{"compound": "CsC3N3Se3", "space_group": "C2/c", "method": "r2SCAN+rVV10", "per-atom electron population of the occupied Cs(5p) states": 6.0, "Cs 5p-band center vs. VBM (occupied states) [eV]": -6.78, "per-atom electron population of the occupied C(2p) states": 2.2, "C 2p-band center vs. VBM (occupied states) [eV]": -4.01, "per-atom electron population of the occupied N(2p) states": 3.6, "N 2p-band center vs. VBM (occupied states) [eV]": -3.49}
{"compound": "CaPdAuBi", "space_group": "F-43m", "method": "DFT (r2SCAN)", "per-atom electron population of the occupied Bi(6p) states": 3.8, "mean energy of the filled bismuth 6p states measured from the Fermi level [eV]": -3.43}
{"compound": "AlB2-type YB2", "space_group": "P6/mmm", "method": "DFT (r2SCAN)", "per-atom electron population of the occupied Y(4d) states": 2.0, "mean energy of the filled yttrium 4d states measured from the Fermi level [eV]": -2.82, "per-atom electron population of the occupied B(2p) states": 2.4, "mean energy of the filled boron 2p states measured from the Fermi level [eV]": -2.96}
{"compound": "BaSr2CaPt", "space_group": "P4/mmm", "method": "DFT (r2SCAN)", "per-atom electron population of the occupied Ba(5p) states": 6.0, "mean energy of the filled barium 5p states measured from the Fermi level [eV]": -14.85, "per-atom electron population of the occupied Pt(5d) states": 9.6, "mean energy of the filled platinum 5d states measured from the Fermi level [eV]": -2.86}
{"compound": "CrWF6", "space_group": "R-3", "method": "r2SCAN+U", "per-atom electron population of the occupied Cr(3d) states": 3.8, "Cr 3d-band center vs. VBM (occupied states) [eV]": -3.48, "per-atom electron population of the occupied W(5d) states": 3.7, "W 5d-band center vs. VBM (occupied states) [eV]": -2.38, "per-atom electron population of the occupied F(2p) states": 5.6, "F 2p-band center vs. VBM (occupied states) [eV]": -5.37}
{"compound": "CaAu2GaSn", "space_group": "P4/nmm", "method": "DFT (r2SCAN)", "per-atom electron population of the occupied Au(5d) states": 9.6, "mean energy of the filled gold 5d states measured from the Fermi level [eV]": -5.16, "per-atom electron population of the occupied Ga(4s) states": 1.4, "mean energy of the filled gallium 4s states measured from the Fermi level [eV]": -6.79, "per-atom electron population of the occupied Ga(4p) states": 2.7, "mean energy of the filled gallium 4p states measured from the Fermi level [eV]": -3.18}
{"compound": "SrLa4Y3Te8", "space_group": "R-3m", "method": "r2SCAN+rVV10", "per-atom electron population of the occupied La(5d) states": 2.3, "per-atom electron population of the occupied La(4f) states": 0.2, "mean energy of the filled lanthanum 4f states measured from the Fermi level [eV]": -1.99, "per-atom electron population of the occupied Y(4d) states": 2.2, "per-atom electron population of the occupied Te(5s) states": 1.6, "mean energy of the filled tellurium 5s states measured from the Fermi level [eV]": -12.51}
{"compound": "K3Eu(PO4)2", "space_group": "P21/m", "method": "DFT (r2SCAN)", "per-atom electron population of the occupied K(3p) states": 6.0, "K 3p-band center vs. VBM (occupied states) [eV]": -11.48, "per-atom electron population of the occupied Eu(5d) states": 1.2, "Eu 5d-band center vs. VBM (occupied states) [eV]": -3.45, "per-atom electron population of the occupied Eu(4f) states": 6.2, "Eu 4f-band center vs. VBM (occupied states) [eV]": -0.98}